DFT results

## rock-salt ZnO [Fm-3m]
LDA results
unit cell volume (8 atoms): 74.36 Å³

## NbCu3Se2Te2 [Cmm2]
r2SCAN results
unit cell volume: 393.9 Å³
number of formula units Z: 2

## In8P3As5 [R3m]
GFN1-xTB (tight binding) results
unit cell volume (hexagonal axes, 48 atoms): 1318 Å³

## Pb3In [Fm-3m]
PET-OMat-S (machine-learned potential) results
unit cell volume: 495.9 Å³
number of formula units Z: 4
volume per atom: 30.99 Å³

## GaIn3Pt2 [P-4m2]
PBEsol results
unit cell volume: 123.5 Å³
number of formula units Z: 1
volume per atom: 20.59 Å³

## ilmenite-type SnMnO3
r2SCAN results
unit cell volume (hexagonal axes, 30 atoms): 362.0 Å³

## GaPtLi2 [F-43m]
PBE results
unit cell volume: 224.0 Å³
number of formula units Z: 4

## Mo4O11 [Pmc21]
r2SCAN+U results
unit cell volume (120 atoms): 1864 Å³
volume per atom: 15.53 Å³

## Zn16S17 [C2]
HSE06 results
unit cell volume: 1327 Å³
number of formula units Z: 2

## ZrMgCu2O4 [P-3m1]
r2SCANh results
unit cell volume (Z = 1): 104.0 Å³

## AgCa [Pm-3m]
PBEsol results
unit cell volume: 48.22 Å³
number of atoms in the cell: 2
volume per atom: 24.11 Å³

## TaKB2O6 [Pmn21]
HSE06 results
unit cell volume (Z = 2): 274.2 Å³
volume per atom: 13.71 Å³